Calculated properties

La₈NTe₃S₃ (space group #166) by r2SCAN+rVV10 -> resistivity times mean free path along worst axis 129 ×10⁻¹⁶ Ω m², spin polarisation of current -11 %
dhcp La (space group P63/mmc) by r²SCAN -> resistivity times mean free path along worst axis 13.8 ×10⁻¹⁶ Ω m²
Sn₄Ga₂Sr₃ (space group #12) by r²SCAN -> resistivity times mean free path along worst axis 286 ×10⁻¹⁶ Ω m²
Al₂Sr₃Si₃ (space group #63) by r²SCAN -> resistivity times mean free path along worst axis 49.8 ×10⁻¹⁶ Ω m²
Bi₂AuRh (space group #164) by r²SCAN -> resistivity times mean free path along worst axis 17.4 ×10⁻¹⁶ Ω m²
Sn₂Co₃La (space group #194) by r²SCAN -> resistivity times mean free path along worst axis 37.8 ×10⁻¹⁶ Ω m²
Be₅Hf (space group #191) by r²SCAN -> resistivity times mean free path along worst axis 20.9 ×10⁻¹⁶ Ω m²
SnIn₃Se₆ (space group #11) by r2SCAN+rVV10 -> resistivity times mean free path along worst axis 287 ×10⁻¹⁶ Ω m²
NiRhO2 (space group R-3m) by r2SCAN+U -> resistivity times mean free path along worst axis 21.7 ×10⁻¹⁶ Ω m², spin polarisation of current 34 %
V₂S₃ (space group #2) by r²SCAN -> resistivity times mean free path along worst axis 456 ×10⁻¹⁶ Ω m²
Hg₂NaK₃F₉ (space group #164) by r²SCAN -> resistivity times mean free path along worst axis 316 ×10⁻¹⁶ Ω m², spin polarisation of current -100 %
Sn₄GaAu₅ (space group #1) by r²SCAN -> resistivity times mean free path along worst axis 17.1 ×10⁻¹⁶ Ω m²